DFT results

At the r2SCAN+rVV10 level, a (101)-oriented surface of NaRhBi (No. 62) shows a work function of 3.0 eV.
According to r2SCAN, the (311) surface of In3S4 (Fd-3m) has a work function of 4.4 eV.
At the r2SCAN+rVV10 level, a (100)-oriented surface of Ba$_2$PdAs$_2$ (No. 12) (outermost layer Ba, subsurface As) shows a work function of 2.5 eV.
At the r2SCAN level, a (201)-oriented surface of Th$_2$Cu$_2$Sn (No. 127) shows a work function of 3.4 eV.
At the r2SCAN+rVV10 level, a (21$\bar{3}$0)-oriented surface of KW$_3$Te$_3$ (No. 176) shows a work function of 3.5 eV.
At the r2SCAN level, a (110)-oriented surface of Ni$_3$Ga (No. 221) (outermost layer half a plane of Ni, subsurface NiGa) shows a work function of 4.3 eV.
According to r2SCAN, a (110)-oriented surface of Ca$_2$PdGa$_7$ (No. 115) has a work function of 3.9 eV.
According to r2SCAN, the (100) surface of SrIrPdGaSn (P4/nmm) (ending in SrIrPdGaSn over SrIrPdGaSn) has a work function of 3.6 eV.
At the r2SCAN level, the (010) surface of WMn8Ni9Al18 (C2/m) shows a work function of 4.6 eV.
At the HSE03 level, a (100)-oriented surface of HfWS$_4$ (No. 4) (5.6 Å film) (remark: doubtful) shows a work function of 5.5 eV.
According to vdW-DF-C09, a (100) surface slab of TiCo$_2$Al (about 9 Å thick (on the ordered crystal's own axes), with Mg for the outermost Al) (remark: doubtful: the cells may be in different spin or electronic states, so their differences needn't come from the stated change) has a work function of 3.4 eV.
At the r2SCAN level, a (01$\bar{1}$2)-oriented surface of DyAl$_3$ (No. 166) (outermost layer 2 Al, subsurface DyAl) shows a work function of 4.2 eV.
According to r2SCAN+rVV10, a (001)-oriented surface of ScZrBi (No. 139) has a work function of 3.0 eV.
At the r2SCAN+rVV10 level, a (001)-oriented surface of Pt$_3$Rh$_6$Se$_{16}$ (No. 10) shows a work function of 5.5 eV.
At the r2SCAN level, a (100)-oriented surface of Ti$_5$Zn$_2$Al (No. 139) shows a work function of 3.9 eV.
According to r2SCAN, the (100) surface of CoNi3Si4 (Pm) (ending in Si over CoNi) has a work function of 5.0 eV.